DFT results

Compound	Symmetry	Method	Photon energy at which transitions between bands give an ε2 of 1 for the best-conducting or the mean polarisation [eV]	Energy of the lowest plasmon for the best-conducting or the mean polarisation [eV]
tetragonal Ba17O16	I4/m	r²SCAN, for the best-conducting or the mean polarisation	4.76	1.21